First-principles data

Calculations on luzonite-type In0.25Ga0.75P with DFT-r2SCAN yield a heat capacity per unit mass at 300 K of 0.394 J/(g K). With DFT-r2SCAN, we obtain for ilmenite-type CaSnO3 a heat capacity per unit mass at 300 K of 0.476 J/(g K). Calculations on rhombohedral ordered ZnSe0.8S0.2 (space group No. 160) with DFT-r2SCAN yield a heat capacity per unit mass at 300 K of 0.350 J/(g K). With r²SCAN+rVV10, we obtain for cubic ordered InAs0.875P0.125 (space group No. 216) a heat capacity per unit mass at 300 K of 0.257 J/(g K). Calculations on rock-salt YN (space group No. 225) with DFT-r2SCAN yield a heat capacity per unit mass at 300 K of 0.409 J/(g K). Calculations on trigonal ordered MoSe0.5S1.5 (space group No. 156) with r²SCAN+rVV10 yield a heat capacity per unit mass at 300 K of 0.351 J/(g K). Calculations on rhombohedral La3YO6 (space group No. 148) with DFT-r2SCAN yield a heat capacity per unit mass at 300 K of 0.358 J/(g K). With DFT-r2SCAN, we obtain for monoclinic Lu2Si2O7 (space group No. 12) a heat capacity per unit mass at 300 K of 0.364 J/(g K). With DFT-r2SCAN, we obtain for β-TeO3 a heat capacity per unit mass at 300 K of 0.409 J/(g K). With DFT-r2SCAN, we obtain for La4CuO7 (space group C2/m) a heat capacity per unit mass at 300 K of 0.357 J/(g K). With DFT-r2SCAN, we obtain for calcite-type ScBO3 (space group R-3c) a heat capacity per unit mass at 300 K of 0.760 J/(g K). With DFT-r2SCAN, we obtain for Ca4Bi2O9 (space group P-3c1) a heat capacity per unit mass at 300 K of 0.426 J/(g K). Calculations on ZnAlON (space group Pmc21) with DFT-r2SCAN yield a heat capacity per unit mass at 300 K of 0.576 J/(g K). Calculations on monoclinic GaNbO4 (space group No. 12) with DFT-r2SCAN yield a heat capacity per unit mass at 300 K of 0.494 J/(g K).